| Formula | Space group | Case | Method | Remark | Result |
|---|---|---|---|---|---|
| CdPb2Se3 | P-3m1, No. 164 | - | PBEsol | - | stiffness matrix element C13 46.84 GPa; stiffness matrix element C33 82.17 GPa; stiffness matrix element C44 30.51 GPa; Poisson's ratio ν_H in the Hill approximation 0.324; speed of sound (longitudinal, polycrystalline) 3.356 km s⁻¹; transverse wave speed c_T in a polycrystalline solid 1.713 km s⁻¹ |
| Cr3BO6 | Pnma, No. 62 | for T = 600 K | r²SCAN+U | - | cubic anharmonicity of the forces at classical thermal amplitudes as a percentage of the harmonic term 18; percentage of the inverse lifetime of heat-carrying phonons due to four-phonon collisions 4; percentage of lattice thermal conductivity from wave-like tunnelling 5 |
| La4C2Cl5 | Immm, No. 71 | - | r²SCAN+rVV10 | - | single-crystal elastic constant C11 85.7 GPa; single-crystal elastic constant C12 43.1 GPa; single-crystal elastic constant C13 6.9 GPa; single-crystal elastic constant C22 87.4 GPa; single-crystal elastic constant C23 19.9 GPa; single-crystal elastic constant C33 105 GPa |
| RuRh2Pt | I4/mmm, No. 139 | - | r2SCAN | - | DOS at E_F with SOC 1.04 per eV per atom; atomization energy per atom with SOC 5.45 eV per atom |
| ZnBe2Se3 | Cc, No. 9 | - | an independent-particle absorption spectrum (r²SCAN+rVV10, shifted to G0W0's gap) | by direct transitions alone, 0.62 eV above the indirect gap | threshold energy hν for an absorption coefficient of 1 per micron 4.76 eV |
| Fe7Al12 | P-1, No. 2 | neutral vacancy on the Al sublattice (VAl), 2i, frac. coords. 0.35 0.98 0.16, μ_Al at the Al-rich limit | r2SCAN | - | ΔE_f 1.58 eV |
| KTlHg2Sb2 | P-3m1, No. 164 | - | PBEsol | - | E_form -0.16 eV per atom |
| Ba2Pd4GaGe3 | P-4m2, No. 115 | - | r2SCAN | - | reflectivity (450 nm) 44 %; reflectivity (550 nm) 65 %; reflectivity (633 nm) 66 %; reflectivity (650 nm) 68 % |
| Co2AuGe4(10-11) | R-3m, No. 166 | top layer Ge, then Ge and Co | r2SCAN | - | scalar surface stress ½ Tr f (positive if tensile) -0.5 N/m |
| Cu8SnS8 | P-4m2, No. 115 | - | r2SCAN | - | tin electric field gradient (V_zz) -0.38 ×10²¹ V/m²; asymmetry parameter η of the Sn EFG tensor 0.00 |
| HfTiSi4 | C2/m | - | PET-OMAD-S (machine-learned potential) | - | E_form -0.45 eV per atom |
| CaSc2Zn3 | P4/mmm, No. 123 | - | r2SCAN | - | single-crystal elastic constant C11 92.6 GPa; single-crystal elastic constant C12 48.1 GPa; single-crystal elastic constant C13 46.6 GPa; single-crystal elastic constant C33 98.0 GPa; single-crystal elastic constant C44 52.2 GPa; single-crystal elastic constant C66 63.9 GPa |